Computed values

Q: What does hybrid DFT (HSE06) give for CePdSb [P63/mmc]?
A: The calculated band gap is 0.00 eV.

Q: What does TPSS give for MgAg2GeTe4 [P1]?
A: The calculated band gap is 0.16 eV.

Task: estimate the hybrid DFT (HSE06) result for Cm(OH)2F [P21/m].
Answer: calculated band gap 5.50 eV

Task: estimate the hybrid DFT (HSE06) result for Mn2TiSe3 [Pm].
Answer: calculated band gap 0.33 eV

Q: What does r²SCAN+rVV10 give for BaSn2Te2Se [I4/mmm]?
A: The calculated band gap is 0.61 eV.

Task: estimate the PBEsol+DMFT result for the Rh-Cu-Ag compound Rh3Cu2Ag2 [I4/mmm].
Answer: calculated band gap 0.00 eV

Task: estimate the M06-SX result for tantalum antimonide (TaSb) [P213].
Answer: calculated band gap 0.00 eV

Q: What does SCAN give for ordered Sc0.4In0.4Ga0.2N [R3m]?
A: The calculated band gap is 2.18 eV.

Task: estimate the r²SCAN+rVV10 result for NaBa4CuC2O10 [I-42m] (at 12 GPa).
Answer: calculated band gap 1.78 eV

Task: estimate the hybrid DFT (HSE06) result for potassium magnesium hafnium selenide (K2MgHf2Se6) [C2/m].
Answer: calculated band gap 2.12 eV

Task: estimate the PBE0 result for magnesium lead tin sulfide (MgPbSnS3) [P3m1].
Answer: calculated band gap 1.15 eV

Q: What does hybrid DFT (HSE06) give for anti-CdI2-type dititanium monoxide (uniaxial strain ∥ [1-100]: -2%)?
A: The calculated band gap is 0.00 eV.